DFT results

monoclinic In$_3$Se$_2$S (space group Cm)
functional: PBE+D3(BJ)
unit cell volume (Z = 4): 679.4 Å³

orthorhombic MgSr$_2$Sb$_2$ (space group Cmc2$_1$)
functional: DFT-PBEsol
unit cell volume: 660.5 Å³
number of atoms in the cell: 20

tetragonal BeMgCl$_4$ (space group I$\bar{4}$)
functional: DFT-PBE
conventional cell volume: 325.9 Å³
number of atoms in the cell: 12
volume per atom: 27.16 Å³

monoclinic Bi$_4$As$_3$Se (space group Pm)
functional: DFT-HSE06
unit cell volume: 223.8 Å³
number of formula units Z: 1